{"formula": "orthorhombic Al10MnRe", "sg": "#44", "xc": "r²SCAN+rVV10", "unit cell volume (24 atoms) [Å³]": 344.4, "volume per atom [Å³]": 14.35}
{"formula": "TiSnS4", "sg": "C2/m", "xc": "rev-vdW-DF2", "unit cell volume [Å³]": 255.0, "number of atoms in the cell": 12, "volume per atom [Å³]": 21.25}
{"formula": "orthorhombic HfSi2Ti", "sg": "#31", "xc": "PET-OMat-S (machine-learned potential)", "unit cell volume [Å³]": 128.5, "number of formula units Z": 2}
{"formula": "CdI2-type Te2Zr", "xc": "BEEF-vdW", "unit cell volume [Å³]": 96.38, "number of formula units Z": 1}
{"formula": "tetragonal AgNi2Pt3", "sg": "#123", "xc": "LDA", "remark": "doubtful", "unit cell volume (6 atoms) [Å³]": 80.86}
{"formula": "CsCl-type MoTa", "xc": "r2SCAN", "unit cell volume (2 atoms) [Å³]": 33.24}
{"formula": "tetragonal BaCaHSb", "sg": "#129", "xc": "r²SCAN+rVV10", "unit cell volume (Z = 2) [Å³]": 217.5}
{"formula": "FePd6Sn", "sg": "P4/mmm", "xc": "r2SCAN", "unit cell volume (8 atoms) [Å³]": 121.8, "volume per atom [Å³]": 15.22}
{"formula": "AuCu3Sb4", "sg": "P2/m", "xc": "PBE", "unit cell volume (Z = 1) [Å³]": 170.6}
{"formula": "zinc-blende GaN", "xc": "PBE", "unit cell volume [Å³]": 94.15, "number of atoms in the cell": 8}
{"formula": "2H delafossite CuInO2", "xc": "PET-OMat-S (machine-learned potential)", "unit cell volume [Å³]": 113.9, "number of atoms in the cell": 8}
{"formula": "Sn3SiO5", "sg": "P2/c", "xc": "r²SCAN+rVV10", "unit cell volume [Å³]": 555.5, "number of formula units Z": 4, "volume per atom [Å³]": 15.43}
{"formula": "trigonal CsCu3S2", "sg": "#164", "xc": "MS2", "unit cell volume (Z = 1) [Å³]": 163.1}
{"formula": "NaCl-type BrLi", "xc": "PBEsol", "unit cell volume (8 atoms) [Å³]": 158.3}
{"formula": "Ca4N2BrI", "sg": "R-3m", "xc": "SCAN", "unit cell volume (hexagonal axes) [Å³]": 516.3, "number of formula units Z": 3, "volume per atom [Å³]": 21.51}
{"formula": "trigonal BiGaN3Y", "sg": "#156", "xc": "PET-OMAD-S (machine-learned potential)", "unit cell volume (6 atoms) [Å³]": 80.05, "volume per atom [Å³]": 13.34}
{"formula": "trigonal ordered ZnSe0.5Te0.5", "sg": "#156", "xc": "Stillinger-Weber (force field)", "unit cell volume [Å³]": 102.6, "number of atoms in the cell": 4}
{"formula": "tetragonal Cu3MnS4", "sg": "#121", "xc": "r2SCAN", "unit cell volume [Å³]": 285.1, "number of atoms in the cell": 16}
{"formula": "trigonal Ge2O6Zr", "sg": "#162", "xc": "r²SCAN+rVV10", "unit cell volume (9 atoms) [Å³]": 93.53}
{"formula": "orthorhombic B3GaN4", "sg": "#44", "xc": "r²SCAN+D3(BJ)", "unit cell volume (Z = 2) [Å³]": 166.9}
{"formula": "mullite-type Mn2O5Pr", "xc": "r²SCAN+U", "unit cell volume [Å³]": 378.9, "number of atoms in the cell": 32, "volume per atom [Å³]": 11.84}
{"formula": "Sc4Cu2AuAl", "sg": "R-3m", "xc": "r2SCAN", "unit cell volume (hexagonal axes) [Å³]": 439.2, "number of formula units Z": 3, "volume per atom [Å³]": 18.30}
{"formula": "orthorhombic Ba2O3Zn", "sg": "#62", "xc": "r2SCAN", "unit cell volume [Å³]": 411.5, "number of atoms in the cell": 24}
{"formula": "Ca3Pd2Zn4Ga5", "sg": "Immm", "xc": "r2SCAN", "unit cell volume [Å³]": 510.2, "number of atoms in the cell": 28, "volume per atom [Å³]": 18.22}
{"formula": "B2 AuMg", "sg": "#221", "xc": "AM05+SOC", "unit cell volume [Å³]": 34.37, "number of atoms in the cell": 2, "volume per atom [Å³]": 17.19}
{"formula": "rhombohedral CrCuO2", "sg": "#166", "xc": "PBE+U", "unit cell volume (hexagonal axes, Z = 3) [Å³]": 136.4, "volume per atom [Å³]": 11.37}
{"formula": "hexagonal MoReSe4", "sg": "#187", "xc": "PBE+D3(BJ)", "unit cell volume (Z = 1) [Å³]": 116.5}
{"formula": "RuCoNiPt2Al5", "sg": "Amm2", "xc": "PET-OMat-S (machine-learned potential)", "unit cell volume [Å³]": 266.9, "number of atoms in the cell": 20}
{"formula": "monoclinic AlBN2", "sg": "#8", "xc": "PET-OMat-S (machine-learned potential)", "unit cell volume (8 atoms) [Å³]": 73.14}
{"formula": "tetragonal AsAuCu2Se4", "sg": "#111", "xc": "PBEsol", "unit cell volume (Z = 1) [Å³]": 157.9, "volume per atom [Å³]": 19.74}
{"formula": "RuCoSi2", "sg": "P4/mmm", "xc": "PBE", "unit cell volume [Å³]": 46.91, "number of atoms in the cell": 4}
{"formula": "SnGe3", "sg": "P-4m2", "xc": "LDA", "unit cell volume [Å³]": 101.4, "number of atoms in the cell": 4, "volume per atom [Å³]": 25.36}